Sc3Au2Hg (space group P4/mmm, No. 123) | PET-OMat-S (machine-learned potential) | unit cell volume (6 atoms) 122.7 Å³ | volume per atom 20.45 Å³
Ba2FeNbO6 (space group P4/mmm, No. 123) | r2SCAN+rVV10 (remark: not the ground state) | unit-cell volume 133.1 Å³ | number of formula units Z 1
Nb3VCu8 (space group C2/m) | r2SCAN | unit cell volume 319.0 Å³ | number of atoms in the cell 24 | volume per atom 13.29 Å³
CeTeCl (space group P4/nmm, No. 129) | r2SCAN+rVV10 | unit-cell volume (6 atoms) 165.9 Å³
Pt6NiBi (space group P4/mmm, No. 123) | r2SCAN (remark: doubtful) | unit-cell volume 128.0 Å³ | number of atoms in the cell 8 | volume per atom 16.00 Å³
Li2Sr2CTe (space group Pmn21, No. 31) | PET-OMat-S (machine-learned potential) | unit cell volume 278.7 Å³ | number of atoms in the cell 12
Si5C2Ge3 (space group Cm) | r2SCAN+rVV10 | cell volume V 319.4 Å³ | number of formula units Z 2
RbYS2 (space group P63/mmc, No. 194) | r2SCAN-L | unit cell volume (Z = 2) 215.4 Å³